Co3CuNi4 (space group Cm) was studied in EAM (force field), where its unit-cell volume equals 177.6 Å³ and its number of atoms in the cell equals 16. La1 Ni4 Si4 Y1 (space group No. 65) was studied in r²SCAN, where its unit-cell volume (Z = 2) equals 310.6 Å³. B3 Hf1 Nb1 (space group No. 63) was studied in r²SCAN, where its cell volume V equals 209.8 Å³ and its number of atoms in the cell equals 20. BaGa2Se4 (space group I422) was studied in r²SCAN+rVV10, where its unit cell volume equals 399.0 Å³, its number of atoms in the cell equals 14 and its volume per atom equals 28.50 Å³. Within r²SCAN+rVV10, MnCN2 (space group R-3m) is found to have a conventional cell volume (hexagonal axes) of 134.8 Å³, a number of atoms in the cell of 12 and a volume per atom of 11.24 Å³. Be1 Mg3 Te4 (space group No. 215) was studied in r²SCANh, where its unit cell volume equals 244.3 Å³ and its number of atoms in the cell equals 8. Bi3 Ge2 Mg2 P1 (space group No. 5) was studied in SOGGA, where its unit cell volume equals 477.5 Å³ and its number of formula units Z equals 2. Co12Ag3Pd (space group P-6m2) was studied in MACE-MPA-0 (machine-learned potential), where its unit cell volume (Z = 1) equals 202.9 Å³. C2 O6 Rb1 Tl1 (space group No. 15) was studied in r²SCAN, where its cell volume equals 557.6 Å³ and its number of formula units Z equals 4. ordered Zn$_{2}$NBr$_{0.5}$I$_{0.5}$ (space group No. 166) was studied in HSE06, where its unit cell volume (hexagonal axes, 24 atoms) equals 375.1 Å³. Within r²SCAN, Ag2 Nb1 O3 (space group No. 51) is found to have a unit cell volume (12 atoms) of 174.4 Å³. Ir3 Mg1 (space group No. 65) was studied in HSE12, where its cell volume equals 113.4 Å³, its number of formula units Z equals 2 and its volume per atom equals 14.17 Å³. Within HSE06, B-niobium pentoxide is found to have a unit-cell volume (Z = 4) of 337.1 Å³. B1 Be2 F2 Fr1 O3 (space group No. 155) was studied in GGA-PBEsol, where its unit cell volume (hexagonal axes, Z = 3) equals 377.0 Å³ and its volume per atom equals 13.96 Å³. Rb2AgInCl6 double perovskite was studied in revPBE+D3(BJ), where its conventional cell volume equals 1142 Å³ and its number of formula units Z equals 4. Within GGA-PBEsol, Au1 Cu2 La3 (space group No. 123) is found to have a unit cell volume of 144.2 Å³ and a number of atoms in the cell of 6.